We ran r²SCAN on Ta$_2$TiO$_6$ (Cm) and found that its mean Ti–neighbor distance (6 nearest neighbors) is 2.067 Å.